DFT (r2SCAN) run on Pt₃In₂ with 4 of 12 Pt atoms replaced by Au and 3 of 8 In atoms by Zn finished: relative formation volume = 1.50 %, formation energy (E_form) = -0.451 eV/atom, ΔE vs. competing phases = 0.035 eV/atom
DFT (r2SCAN) run on Au₅Sn with 4 of 20 Au atoms replaced by Zn (remark: it fails the test of stability) finished: relative formation volume = 0.596 %, formation energy (E_form) = -0.1018 eV/atom, ΔE vs. competing phases = 0.063 eV/atom
DFT (r2SCAN) run on Cu₅Sn₄ with 2 of 15 Cu atoms replaced by Pd finished: relative formation volume = -6.37 %, formation energy (E_form) = -0.1137 eV/atom, ΔE vs. competing phases = 0.0103 eV/atom
DFT (r2SCAN) run on AuSn₂ phase finished: relative formation volume = 1.76 %, formation energy (E_form) = -49.59 kJ/mol, ΔE vs. competing phases = -12.39 kJ/mol, elastic modulus = 70.400 GPa, inverse volume compressibility = 67.3 GPa, shear modulus G = 26.5 GPa
DFT (r2SCAN) run on Cu10Sn3 with Pd on 10 of 20 Cu sites and Al on 1 of 6 Sn sites (remark: it fails the test of stability) finished: relative formation volume = -7.27 %, formation energy (E_form) = -0.3170 eV/atom, ΔE vs. competing phases = 0.0683 eV/atom
DFT (r2SCAN) run on Ni₂Ga with 2 of 8 Ga atoms replaced by In (remark: it fails the test of stability) finished: relative formation volume = -15.0 %, formation energy (E_form) = -0.249 eV/atom, ΔE vs. competing phases = 0.048 eV/atom
DFT (r2SCAN) run on AuAl₂ with 1 of 7 Au atoms replaced by Pt and 7 of 14 Al atoms by Sn (remark: it fails the test of stability) finished: relative formation volume = 5.48 %, formation energy (E_form) = -0.329 eV/atom, ΔE vs. competing phases = 0.070 eV/atom
DFT (r2SCAN) run on Cu₆Sn₅ with 4 of 12 Cu atoms replaced by Pd and 5 of 10 Sn atoms by Bi (remark: it fails the test of stability) finished: relative formation volume = -9.43 %, formation energy (E_form) = -0.123 eV/atom, ΔE vs. competing phases = 0.090 eV/atom
DFT (r2SCAN) run on Cu₃Sn with 6 of 30 Cu atoms replaced by Co and 2 of 10 Sn atoms by Pb (remark: it fails the test of stability) finished: relative formation volume = -9.19 %, formation energy (E_form) = 0.0829 eV/atom, ΔE vs. competing phases = 0.10 eV/atom
DFT (r2SCAN) run on Cu₆Sn₅ with 4 of 12 Cu atoms replaced by Pd finished: relative formation volume = -6.37 %, formation energy (E_form) = -0.241 eV/atom, ΔE vs. competing phases = -0.0034 eV/atom
DFT (r2SCAN) run on Ag₉In₄ with 3 of 16 In atoms replaced by Al finished: relative formation volume = -5.39 %, formation energy (E_form) = -0.0556 eV/atom, ΔE vs. competing phases = -0.0072 eV/atom
DFT (r2SCAN) run on Pd₁₃Ga₅ with 3 of 10 Ga atoms replaced by Sb finished: relative formation volume = -11.0 %, formation energy (E_form) = -0.519 eV/atom, ΔE vs. competing phases = 0.019 eV/atom
DFT (r2SCAN) run on Au₈Al₃ with 16 of 32 Au atoms replaced by Zn (remark: it fails the test of stability) finished: relative formation volume = 4.59 %, formation energy (E_form) = -0.2257 eV/atom, ΔE vs. competing phases = 0.0912 eV/atom
DFT (r2SCAN) run on Cu₁₁Sb₃ phase finished: relative formation volume = -11.3 %, formation energy (E_form) = 114.8 kJ/mol, ΔE vs. competing phases = 115 kJ/mol, elastic modulus = 103 GPa, inverse volume compressibility = 119 GPa, shear modulus G = 38 GPa
DFT (r2SCAN) run on AgZn with 1 of 10 Ag atoms replaced by Pt finished: relative formation volume = -2.43 %, formation energy (E_form) = -0.0948 eV/atom, ΔE vs. competing phases = 0.0044 eV/atom
DFT (r2SCAN) run on Ni₃Sn₄ with 4 of 9 Ni atoms replaced by Zn and 2 of 12 Sn atoms by Pb (remark: it fails the test of stability) finished: relative formation volume = -6.24 %, formation energy (E_form) = -0.0667 eV/atom, ΔE vs. competing phases = 0.0873 eV/atom
DFT (r2SCAN) run on AgAl with 1 of 10 Ag atoms replaced by Cu and 1 of 10 Al atoms by Sb (remark: it fails the test of stability) finished: relative formation volume = -1.57 %, formation energy (E_form) = 0.0305 eV/atom, ΔE vs. competing phases = 0.098 eV/atom
DFT (r2SCAN) run on NiSn with Cu on 1 of 10 Ni sites finished: relative formation volume = -10.23 %, formation energy (E_form) = -0.2509 eV/atom, ΔE vs. competing phases = -0.0003 eV/atom
DFT (r2SCAN) run on CoSb₂ phase finished: relative formation volume = -18.4 %, formation energy (E_form) = -29.01 kJ/mol, ΔE vs. competing phases = 9.6 kJ/mol, elastic modulus = 178 GPa, inverse volume compressibility = 107 GPa, shear modulus G = 73 GPa
DFT (r2SCAN) run on Pd₅Al phase finished: relative formation volume = -3.07 %, formation energy (E_form) = -274.38 kJ/mol, ΔE vs. competing phases = -31.80 kJ/mol
DFT (r2SCAN) run on Cu₃Sn with 2 of 10 Sn atoms replaced by Sb finished: relative formation volume = -9.97 %, formation energy (E_form) = 0.0172 eV/atom, ΔE vs. competing phases = 0.038 eV/atom
DFT (r2SCAN) run on Ni13In9 with Bi on 2 of 9 In sites finished: relative formation volume = -17.07 %, formation energy (E_form) = -0.0537 eV/atom, ΔE vs. competing phases = 0.0878 eV/atom
DFT (r2SCAN) run on Cu₃Sn with 12 of 30 Cu atoms replaced by Pd and 2 of 10 Sn atoms by Ga finished: relative formation volume = -9.83 %, formation energy (E_form) = -0.263 eV/atom, ΔE vs. competing phases = 0.064 eV/atom
DFT (r2SCAN) run on Pd₅In₃ with 10 of 20 Pd atoms replaced by Au and 1 of 12 In atoms by Sn finished: relative formation volume = -10.7 %, formation energy (E_form) = -0.388 eV/atom, ΔE vs. competing phases = 0.0101 eV/atom